First-principles data

monoclinic CrRh2Te4 (space group C2/m)
functional: DFT-r2SCAN
compression modulus: 64 GPa

Hf2CuZn (space group Fm-3m)
functional: DFT-r2SCAN
partial DOS of Hf 5d states at E_F per eV and Hf atom: 1.20
partial DOS of Cu 3d states at E_F per eV and Cu atom: 0.26
partial DOS of Zn 3d states at E_F per eV and Zn atom: 0.027

arsenopyrite FeAsS(100), terminated by As over Fe, from the bulk band edges
functional: DFT-HSE06
surface ionization potential (IP): 5.45 eV

monoclinic RbPb2BiCl8 (space group P2/m)
functional: DFT-HSE06
theoretical E_g^dir: 4.03 eV
theoretical SOC-corrected band gap: 2.69 eV
theoretical SOC-corrected minimum direct gap: 3.05 eV

orthorhombic ordered Ga0.75In0.25P0.75Sb0.25 (space group Amm2)
functional: mTASK
conduction-band effective mass: 0.17 mₑ

Zr3Ti (space group Imm2)
functional: DFT-r2SCAN
EFG V_zz (Ti): 2.02 ×10²¹ V/m²
Ti-site field-gradient asymmetry parameter: 0.61
abs(C_Q) for Ti: 12.0 MHz
position of the highest-frequency peak in the titanium NQR spectrum: 2.48 MHz

CoPt3Al4 (space group R3)
functional: DFT-HSE06
DOS within ~0.4 eV of E_F: 0.394 states/eV per atom
energy relative to the composition-weighted average of PtAl and CoAl in their P213 forms: 50.19 meV per atom

trigonal LuAl2Si2 (space group P-3m1), -1.6% isotropic strain within the (0001) plane
functional: DFT-r2SCAN
DOS within ~0.2 eV of E_F: 0.295 states/eV per atom
strain energy E_s: 5.249 meV per atom
average of the two in-plane principal stresses (tension taken as positive): -2.813 GPa

tetragonal AgInGeS4 (space group I-4), n-type carriers
functional: HSE06+SOC
S at carrier concentration 1e+18 cm⁻³ and T = 600 K: -415 μV/K
S at carrier concentration 1e+19 cm⁻³ and T = 600 K: -224 μV/K
S at carrier concentration 1e+20 cm⁻³ and T = 600 K: -77 μV/K

D022 TaNi3 (space group I4/mmm)
functional: DFT-r2SCAN
phonon energy ħω below which 50% of the resistivity ρ(77 K) arises: 18 meV

tetragonal Li6OsN4 (space group P42/nmc)
functional: DFT-PBEsol
net magnetization: 0.00 Bohr magnetons per atom

orthorhombic HfFeSi2 (space group Pnma)
functional: DFT-r2SCAN
average volume per atom: 13.9 Å³/atom